Simulation summary

Compound & Space group & System & Theory & Result \\
\hline
Mg3ZnSe4 & P-43m & - & LDA & calculated largest energy gap near the Fermi level 2.089 eV; calculated E$_{LUMO}$ − E$_{HOMO}$ 2.089 eV \\
rhombohedral SbGaS$_3$ & R3m & - & PET-OMAD-S+D3(BJ) (machine-learned potential) & V/N 19.7 Å³ per atom \\
monoclinic Tc$_5$Si & C2/m & (101) surface plane & r²SCAN & surface energy σ 2.42 J/m2 \\
tetragonal HfIr & P4/mmm & - & PBEsol+SOC & lowest zone-center optical phonon frequency (negative if imaginary) 128.2 1/cm \\
trigonal Ti$_5$FeSb$_6$ & P$\bar{3}$m1 & - & LDA & spin-spiral wave vector magnitude q from the generalized Bloch theorem 0 ° per nm \\
hexagonal Zr$_5$In & P$\bar{6}$2m & - & r²SCAN & imaginary part of the dielectric constant due to interband transitions at 3 eV 15; imaginary part of the dielectric constant due to interband transitions at 5 eV 7.7 \\
rhombohedral CuCoO$_3$ & R$\bar{3}$ & T/K = 600 & r2SCAN+U & lattice contribution to the thermal conductivity parallel to a 15 W m⁻¹ K⁻¹; LTC along the b-axis 15 W m⁻¹ K⁻¹; κ$_{lat}$ (c axis) 16 W m⁻¹ K⁻¹ \\
tetragonal Sr$_2$Cu$_3$ZnGe$_4$ & P$\bar{4}$m2 & - & r²SCAN & ratio of absorption cross-section to particle volume for a small sphere suspended in water at wavelengths of 400 to 700 nm 23 μm²/μm³; ratio of absorption cross-section to particle volume for a small sphere suspended in water at wavelengths of 700 to 1350 nm 6.6 μm²/μm³ \\
orthorhombic La$_2$ScSbO$_7$ & Imma & - & r2SCAN shifted to the HSE06 gap & long-wavelength index of refraction 1.99; electronic contribution to the dielectric constant 3.94; RI at 589 nm 2.02; zero-frequency electronic birefringence Δn(0) 0.014; Δn(589 nm) 0.016; Abbe number 39 \\
orthorhombic InBiO$_4$ & Cmmm & (001) in-plane biaxial strain of +0.75% & r²SCAN & lowest zone-center optical phonon frequency (negative if imaginary) 80.54 1/cm \\
Ta2Pd6Pt & C2/m & - & r²SCAN & mean interband ε″ (800–2500 nm) 41 \\
monoclinic (H$_3$O)Ga(H$_5$O$_2$)F$_5$·2H$_2$O & Pc & - & r2SCAN+rVV10 & E(VB) − E(VB−1) 0.00 eV \\